Calculated properties

r2SCAN gives CuNbPtS4 (I-4) a unit cell volume (Z = 2) of 319.9 Å³.
SCAN+rVV10 gives HgSn4S5 (R-3m) a unit-cell volume (hexagonal axes) of 705.4 Å³ and a number of atoms in the cell of 30.
r²SCAN+rVV10 gives Ba8As5H (I-4) a unit cell volume of 962.1 Å³ and a number of atoms in the cell of 28.
r²SCAN+rVV10 gives CuIn3Te5 (C2, No. 5) a conventional cell volume (Z = 8) of 2377 Å³.
optB88-vdW gives Cs2Cd2SSe2 (C2/m, No. 12) a unit-cell volume of 471.9 Å³ and a number of atoms in the cell of 14.
PBEsol predicts that La2ZnCdSi2 (C2, No. 5) has a conventional cell volume (12 atoms) of 275.4 Å³ and a volume per atom of 22.95 Å³.
r2SCAN predicts that Hf2ZrO6 (I4/mmm, No. 139) has a unit cell volume (Z = 2) of 193.5 Å³.
PET-MAD-S 1.6+D3(BJ) (machine-learned potential) gives Sn2S3Se (P3m1) a cell volume of 142.7 Å³, a number of formula units Z of 1 and a volume per atom of 23.78 Å³.